Calculated properties

With WC, we obtain for copper(II) oxide [P4$_{2}$/mmc, No. 131] a volume of the unit cell of 42.82 Å³ and a number of formula units Z of 2.
With r²SCAN+U, we obtain for AsNiO$_{3}$ [P1, No. 1] a volume of the unit cell (Z = 2) of 120.2 Å³ and a volume per atom of 12.02 Å³.
With SevenNet-0+D3(BJ) (machine-learned potential), we obtain for BiIMgSr [R-3m, No. 166] a volume of the unit cell (hexagonal axes, 24 atoms) of 868.5 Å³.
With LAK, we obtain for β-tin a volume of the unit cell of 120.1 Å³, a number of atoms in the cell of 4 and a volume per atom of 30.02 Å³.